Formula & Space group & System & Theory & Remark & Result \\
\hline
tetragonal Sr$_{3}$Al$_{2}$O$_{6}$ & I4/mmm & mobile electrons & HSE06 with spin–orbit coupling & - & maximum PF/τ at room temperature 5.2 ×10¹⁰ W/(m K² s); maximum PF/τ at 600 K 15 ×10¹⁰ W/(m K² s); maximum PF/τ at 900 K 27 ×10¹⁰ W/(m K² s) \\
tetragonal PbZrO$_{4}$ & I4$_{1}$md & holes & HSE06 with spin–orbit coupling & - & maximum PF/τ at room temperature 5.3 ×10¹⁰ W/(m K² s); maximum PF/τ at 600 K 16 ×10¹⁰ W/(m K² s); maximum PF/τ at 900 K 32 ×10¹⁰ W/(m K² s) \\
tetragonal Ag$_{2}$MgO$_{4}$ & I4$_{1}$/a & mobile electrons & r²SCAN with spin–orbit coupling & The undoped crystal's own electrons and holes change the coefficient by 10 μV/K or more up to 10¹⁸ per cm³ at 900 K, and the second set's often at heavier doping and lower temperature too. Those values hang on the gap, and on giving electrons and holes the same relaxation time. r2SCAN usually makes a gap too narrow & maximum PF/τ at room temperature 5.8 ×10¹⁰ W/(m K² s); maximum PF/τ at 600 K 18 ×10¹⁰ W/(m K² s); maximum PF/τ at 900 K 29 ×10¹⁰ W/(m K² s) \\
cubic ZrRh$_{3}$B & Pm$\bar{3}$m & mobile electrons & r²SCAN with spin–orbit coupling & The undoped crystal's own electrons and holes change the coefficient by 10 μV/K or more up to 10²⁰ per cm³ at 300 K, up to 10²⁰ at 600 K and up to 10²⁰ at 900 K, and the second set's often at heavier doping and lower temperature too. Those values, of which some even have their sign reversed, hang on the overlap, and on giving electrons and holes the same relaxation time. r2SCAN can close a real gap. HSE06 gives these bands no gap & maximum PF/τ at room temperature 2.5 ×10¹⁰ W/(m K² s); maximum PF/τ at 600 K 11 ×10¹⁰ W/(m K² s); maximum PF/τ at 900 K 22 ×10¹⁰ W/(m K² s) \\
cubic CaTiO3 & Pm-3m & holes & r²SCAN with spin–orbit coupling & - & maximum PF/τ at room temperature 31 ×10¹⁰ W/(m K² s); maximum PF/τ at 600 K 67 ×10¹⁰ W/(m K² s); maximum PF/τ at 900 K 93 ×10¹⁰ W/(m K² s) \\
NASICON-type AgTi$_{2}$(PO$_{4}$)$_{3}$ & - & mobile electrons & HSE06 with spin–orbit coupling & The electrons are so heavy that they may hop rather than move in bands, which the calculation assumes & maximum PF/τ at room temperature 4.1 ×10¹⁰ W/(m K² s); maximum PF/τ at 600 K 6.4 ×10¹⁰ W/(m K² s); maximum PF/τ at 900 K 7.3 ×10¹⁰ W/(m K² s) \\
orthorhombic Ca$_{3}$GaAs$_{3}$ & Pnma & mobile electrons & HSE06 with spin–orbit coupling & - & maximum PF/τ at room temperature 9.7 ×10¹⁰ W/(m K² s); maximum PF/τ at 600 K 22 ×10¹⁰ W/(m K² s); maximum PF/τ at 900 K 34 ×10¹⁰ W/(m K² s) \\
tetragonal Ba(PF$_{6}$)$_{2}$ & P$\bar{4}$m2 & mobile electrons & HSE06 with spin–orbit coupling & - & maximum PF/τ at room temperature 3.3 ×10¹⁰ W/(m K² s); maximum PF/τ at 600 K 9.2 ×10¹⁰ W/(m K² s); maximum PF/τ at 900 K 16 ×10¹⁰ W/(m K² s) \\
SrMgH4 & Cmc21 & electrons & HSE06 with spin–orbit coupling & - & maximum PF/τ at room temperature 11 ×10¹⁰ W/(m K² s); maximum PF/τ at 600 K 28 ×10¹⁰ W/(m K² s); maximum PF/τ at 900 K 44 ×10¹⁰ W/(m K² s) \\
triclinic LiIn(IO$_{3}$)$_{4}$ & P$\bar{1}$ & mobile electrons & r²SCAN with spin–orbit coupling & - & maximum PF/τ at room temperature 7.0 ×10¹⁰ W/(m K² s); maximum PF/τ at 600 K 14 ×10¹⁰ W/(m K² s); maximum PF/τ at 900 K 18 ×10¹⁰ W/(m K² s) \\
orthorhombic Sr$_{2}$CaMoO$_{6}$ & Pmmn & mobile electrons & HSE06 with spin–orbit coupling & - & peak thermoelectric power factor per relaxation time at room temperature for a thermopower magnitude of 100 μV/K or more 15 ×10¹⁰ W/(m K² s) \\
trigonal Zn$_{2}$SnF$_{6}$ & P$\bar{3}$1m & mobile electrons & r²SCAN with spin–orbit coupling & - & maximum PF/τ at room temperature 3.1 ×10¹⁰ W/(m K² s); maximum PF/τ at 600 K 12 ×10¹⁰ W/(m K² s); maximum PF/τ at 900 K 24 ×10¹⁰ W/(m K² s) \\
monoclinic Sn$_{2}$OF$_{2}$ & C2/m & mobile electrons & HSE06 with spin–orbit coupling & - & maximum PF/τ at room temperature 11 ×10¹⁰ W/(m K² s); maximum PF/τ at 600 K 29 ×10¹⁰ W/(m K² s); maximum PF/τ at 900 K 47 ×10¹⁰ W/(m K² s) \\
rhombohedral K$_{2}$Zr(BO$_{3}$)$_{2}$ & R$\bar{3}$m & mobile electrons & r²SCAN with spin–orbit coupling & - & maximum PF/τ at room temperature 4.5 ×10¹⁰ W/(m K² s); maximum PF/τ at 600 K 12 ×10¹⁰ W/(m K² s); maximum PF/τ at 900 K 19 ×10¹⁰ W/(m K² s) \\
Nb12WO33 & C2 & electrons & HSE06 with spin–orbit coupling & - & maximum PF/τ at room temperature 4.7 ×10¹⁰ W/(m K² s); maximum PF/τ at 600 K 7.8 ×10¹⁰ W/(m K² s); maximum PF/τ at 900 K 11 ×10¹⁰ W/(m K² s) \\
TeSe4 & Cc & holes & HSE06 with spin–orbit coupling & - & maximum PF/τ at room temperature 9.8 ×10¹⁰ W/(m K² s); maximum PF/τ at 600 K 18 ×10¹⁰ W/(m K² s); maximum PF/τ at 900 K 24 ×10¹⁰ W/(m K² s) \\
Cs2SiSe4 & C2/m & holes & HSE06 with spin–orbit coupling & - & maximum PF/τ at room temperature 11 ×10¹⁰ W/(m K² s); maximum PF/τ at 600 K 16 ×10¹⁰ W/(m K² s); maximum PF/τ at 900 K 17 ×10¹⁰ W/(m K² s) \\
orthorhombic ScSbTe$_{3}$ & Pnma & mobile electrons & HSE06 with spin–orbit coupling & - & maximum PF/τ at room temperature 7.7 ×10¹⁰ W/(m K² s); maximum PF/τ at 600 K 14 ×10¹⁰ W/(m K² s); maximum PF/τ at 900 K 17 ×10¹⁰ W/(m K² s) \\
monoclinic BiSe$_{2}$ & C2/m & mobile electrons & r²SCAN with spin–orbit coupling & The undoped crystal's own electrons and holes change the coefficient by 10 μV/K or more up to 10¹⁹ per cm³ at 600 K and up to 10¹⁹ at 900 K, and the second set's often at heavier doping and lower temperature too. Those values hang on the gap, and on giving electrons and holes the same relaxation time. r2SCAN usually makes a gap too narrow. HSE06 gives these bands a gap of 0.45 eV & peak thermoelectric power factor per relaxation time at room temperature for a thermopower magnitude of 100 μV/K or more 2.7 ×10¹⁰ W/(m K² s); peak thermoelectric power factor per relaxation time at 600 K for a thermopower magnitude of 100 μV/K or more 9.3 ×10¹⁰ W/(m K² s) \\
monoclinic Ag$_{2}$SeF$_{6}$ & C2/m & mobile electrons & r²SCAN with spin–orbit coupling & - & maximum PF/τ at room temperature 15 ×10¹⁰ W/(m K² s); maximum PF/τ at 600 K 36 ×10¹⁰ W/(m K² s); maximum PF/τ at 900 K 47 ×10¹⁰ W/(m K² s) \\
cubic AlF$_{3}$ & Pm$\bar{3}$m & holes & r²SCAN with spin–orbit coupling & - & maximum PF/τ at room temperature 40 ×10¹⁰ W/(m K² s); maximum PF/τ at 600 K 64 ×10¹⁰ W/(m K² s); maximum PF/τ at 900 K 78 ×10¹⁰ W/(m K² s) \\
rhombohedral NaZn$_{4}$As$_{3}$ & R$\bar{3}$m & holes & r²SCAN with spin–orbit coupling & The undoped crystal's own electrons and holes change the coefficient by 10 μV/K or more up to 10¹⁹ per cm³ at 600 K and up to 10²⁰ at 900 K, and the second set's often at heavier doping and lower temperature too. Those values, of which some even have their sign reversed, hang on the gap, and on giving electrons and holes the same relaxation time. r2SCAN usually makes a gap too narrow. HSE06 gives these bands a gap of 0.66 eV & maximum PF/τ at room temperature 4.5 ×10¹⁰ W/(m K² s); maximum PF/τ at 600 K 14 ×10¹⁰ W/(m K² s); maximum PF/τ at 900 K 26 ×10¹⁰ W/(m K² s) \\
tetragonal TlS & I4/mcm & mobile electrons & r²SCAN with spin–orbit coupling & The undoped crystal's own electrons and holes change the coefficient by 10 μV/K or more up to 10¹⁸ per cm³ at 600 K and up to 10¹⁹ at 900 K, and the second set's often at heavier doping and lower temperature too. Those values hang on the gap, and on giving electrons and holes the same relaxation time. r2SCAN usually makes a gap too narrow. HSE06 gives these bands a gap of 1.04 eV & maximum PF/τ at room temperature 10 ×10¹⁰ W/(m K² s); maximum PF/τ at 600 K 33 ×10¹⁰ W/(m K² s); maximum PF/τ at 900 K 56 ×10¹⁰ W/(m K² s) \\
tetragonal MgHg$_{2}$CdS$_{4}$ & I$\bar{4}$2m & holes & r²SCAN with spin–orbit coupling & The undoped crystal's own electrons and holes change the coefficient by 10 μV/K or more up to 10¹⁸ per cm³ at 900 K, and the second set's often at heavier doping and lower temperature too. Those values hang on the gap, and on giving electrons and holes the same relaxation time. r2SCAN usually makes a gap too narrow. HSE06 gives these bands a gap of 1.74 eV & maximum PF/τ at room temperature 16 ×10¹⁰ W/(m K² s); maximum PF/τ at 600 K 47 ×10¹⁰ W/(m K² s); maximum PF/τ at 900 K 73 ×10¹⁰ W/(m K² s) \\
V2O5 & P21/c & holes & HSE06 with spin–orbit coupling & The holes are so heavy that they may hop rather than move in bands, which the calculation assumes & maximum PF/τ at room temperature 17 ×10¹⁰ W/(m K² s); maximum PF/τ at 600 K 22 ×10¹⁰ W/(m K² s); maximum PF/τ at 900 K 22 ×10¹⁰ W/(m K² s) \\
trigonal Ba$_{3}$CaSn$_{2}$O$_{6}$ & P$\bar{3}$m1 & holes & HSE06 with spin–orbit coupling & - & maximum PF/τ at room temperature 3.6 ×10¹⁰ W/(m K² s); maximum PF/τ at 600 K 9.2 ×10¹⁰ W/(m K² s); maximum PF/τ at 900 K 14 ×10¹⁰ W/(m K² s) \\
NASICON-type PbTi$_{4}$(PO$_{4}$)$_{6}$ & - & holes & r²SCAN with spin–orbit coupling & The holes are so heavy that they may hop rather than move in bands, which the calculation assumes & maximum PF/τ at room temperature 4.8 ×10¹⁰ W/(m K² s); maximum PF/τ at 600 K 5.1 ×10¹⁰ W/(m K² s); maximum PF/τ at 900 K 5.2 ×10¹⁰ W/(m K² s) \\
cubic PtAsP & P2$_{1}$3 & mobile electrons & HSE06 with spin–orbit coupling & - & peak thermoelectric power factor per relaxation time at room temperature for a thermopower magnitude of 100 μV/K or more 6.4 ×10¹⁰ W/(m K² s) \\
tetragonal Ba$_{2}$ZnF$_{6}$ & I4/mmm & mobile electrons & HSE06 with spin–orbit coupling & - & maximum PF/τ at room temperature 3.1 ×10¹⁰ W/(m K² s); maximum PF/τ at 600 K 8.4 ×10¹⁰ W/(m K² s); maximum PF/τ at 900 K 15 ×10¹⁰ W/(m K² s) \\
tetragonal MgHfPt$_{2}$Sb$_{2}$ & I$\bar{4}$2d & holes & r²SCAN with spin–orbit coupling & The undoped crystal's own electrons and holes change the coefficient by 10 μV/K or more up to 10¹⁹ per cm³ at 300 K, up to 10¹⁹ at 600 K and up to 10²⁰ at 900 K, and the second set's often at heavier doping and lower temperature too. Those values hang on the gap, and on giving electrons and holes the same relaxation time. HSE06 gives these bands a gap of 0.07 eV & peak thermoelectric power factor per relaxation time at room temperature for a thermopower magnitude of 100 μV/K or more 3.6 ×10¹⁰ W/(m K² s); peak thermoelectric power factor per relaxation time at 600 K for a thermopower magnitude of 100 μV/K or more 15 ×10¹⁰ W/(m K² s); peak thermoelectric power factor per relaxation time at 900 K for a thermopower magnitude of 100 μV/K or more 34 ×10¹⁰ W/(m K² s) \\
cubic K2LiAlF6 & Fm-3m & electrons & HSE06 with spin–orbit coupling & - & maximum PF/τ at room temperature 3.1 ×10¹⁰ W/(m K² s); maximum PF/τ at 600 K 8.8 ×10¹⁰ W/(m K² s); maximum PF/τ at 900 K 16 ×10¹⁰ W/(m K² s) \\
monoclinic TeSe$_{2}$ & C2 & mobile electrons & r²SCAN with spin–orbit coupling & The undoped crystal's own electrons and holes change the coefficient by 10 μV/K or more up to 10¹⁹ per cm³ at 900 K, and the second set's often at heavier doping and lower temperature too. Those values hang on the gap, and on giving electrons and holes the same relaxation time. r2SCAN usually makes a gap too narrow. HSE06 gives these bands a gap of 1.05 eV & maximum PF/τ at room temperature 18 ×10¹⁰ W/(m K² s); maximum PF/τ at 600 K 53 ×10¹⁰ W/(m K² s); maximum PF/τ at 900 K 88 ×10¹⁰ W/(m K² s) \\